Computed values

Crystal & Space group & Theory & Remark & Result \\
\hline
monoclinic Hg(NO$_3$)$_2$ & P2$_1$/c & r²SCAN+rVV10 & - & volume of the unit cell 219.6 Å³; number of atoms in the cell 18; volume per atom 12.20 Å³ \\
orthorhombic W$_3$VC$_4$ & Amm2 & DFT-r2SCAN & - & volume of the unit cell (16 atoms) 162.2 Å³ \\
tetragonal KAg$_2$SbS$_4$ & I$\bar{4}$2m & revPBE+D3 & - & volume of the unit cell (Z = 2) 382.1 Å³ \\
FePdB & Ima2 & DFT-PBEsol & - & volume of the unit cell (Z = 4) 123.6 Å³; volume per atom 10.30 Å³ \\
tetragonal IrAg$_8$ & I4/mmm & DFT-r2SCAN & - & volume of the unit cell (18 atoms) 302.9 Å³; volume per atom 16.83 Å³ \\
Sr2AlNbO6 & I4/m & DFT-r2SCAN & doubtful & volume of the unit cell (Z = 2) 236.1 Å³ \\
hexagonal Ti$_6$HfAl & P$\bar{6}$m2 & DFT-r2SCAN & - & volume of the unit cell (8 atoms) 141.7 Å³ \\
cubic Laves phase HfW$_2$ & - & DFT-r2SCAN & - & volume of the unit cell (24 atoms) 436.8 Å³; volume per atom 18.20 Å³ \\
monoclinic ordered In$_{1.5}$Al$_{0.5}$O$_3$ & Cm & DFT-PBEsol & - & volume of the unit cell (20 atoms) 243.2 Å³ \\
HfRhAu2 & P4/mmm & DFT-HSE06 & - & volume of the unit cell 67.78 Å³; number of atoms in the cell 4 \\
triclinic Ce$_2$Rh$_2$Ga & P$\bar{1}$ & DFT-r2SCAN & - & volume of the unit cell 204.5 Å³; number of formula units Z 2 \\
beta-diplatinum silicide & - & WC & - & volume of the unit cell 130.7 Å³; number of formula units Z 3 \\
tetragonal ScGaAl$_2$N$_4$ & P$\bar{4}$2m & DFT (LDA) & - & volume of the unit cell 90.62 Å³; number of formula units Z 1 \\
rhombohedral Fe$_6$IrSi & R$\bar{3}$m & DFT-HSE06 & - & volume of the unit cell (hexagonal axes) 305.4 Å³; number of atoms in the cell 24; volume per atom 12.72 Å³ \\
trigonal PtBS$_3$ & P$\bar{3}$1m & DFT-r2SCAN & - & volume of the unit cell (Z = 2) 180.5 Å³; volume per atom 18.05 Å³ \\
orthorhombic SnHg$_4$SeTe$_4$ & Imm2 & DFT-HSE06 & - & volume of the unit cell 720.8 Å³; number of atoms in the cell 20; volume per atom 36.04 Å³ \\